First-principles data

O5PdSr2Zn [No. 36], cobalt dopant on a zinc site | r²SCAN with HSE06 band edges (remark: further charges may be stable) | transition level below conduction band (+3/+1) 1.81 eV
low-pressure BMg3N3, antisite nitrogen on the boron sublattice | r²SCAN with HSE06 band edges | transition level below conduction band (+2/+1) 2.09 eV | transition level above valence band (+1/0) 0.52 eV | transition level below conduction band (+1/0) 2.01 eV | transition level above valence band (0/-1) 2.35 eV
Ag2BGaO4 [No. 82], hydrogen interstitial | r²SCAN with HSE06 band edges | transition level below conduction band (+1/0) 0.04 eV
ordered In0.75Al0.25N [No. 8], iron dopant on an indium site, site 2a at 0 0 0 | r²SCAN with HSE06 band edges | transition level below conduction band (+2/+1) 1.18 eV | transition level above valence band (+1/0) 0.65 eV | transition level below conduction band (+1/0) 0.76 eV
Ba2LaO6Sb [No. 148], nitrogen dopant on an oxygen site | r²SCAN with HSE06 band edges | transition level below conduction band (+3/+2) 5.31 eV | transition level above valence band (+2/0) 1.59 eV | transition level below conduction band (+2/0) 4.26 eV | transition level above valence band (0/-1) 2.30 eV | transition level below conduction band (0/-1) 3.56 eV
O9Pb3Ti2Zr [No. 25], antisite titanium on the zirconium sublattice | DD-RSH-CAM | transition level below conduction band (+2/0) 3.76 eV
BaO4W [No. 14], niobium dopant on a tungsten site, site 4e at 0.01 0.16 0.42 | r²SCAN with HSE06 band edges (remark: further charges may be stable) | transition level below conduction band (+2/+1) 4.20 eV
CaO4Sc2 [No. 63], iron dopant on a scandium site | r²SCAN with HSE06 band edges | transition level below conduction band (+2/+1) 3.63 eV | transition level above valence band (+1/0) 1.33 eV | transition level below conduction band (+1/0) 3.16 eV | transition level above valence band (0/-1) 2.99 eV | transition level below conduction band (0/-1) 1.49 eV
scheelite-type CaO4Se, cobalt dopant on a calcium site | r²SCAN with HSE06 band edges (remark: further charges may be stable) | transition level below conduction band (+3/+1) 5.57 eV | transition level above valence band (+1/0) 1.17 eV | transition level below conduction band (+1/0) 4.61 eV | transition level above valence band (0/-2) 4.21 eV | transition level below conduction band (0/-2) 1.57 eV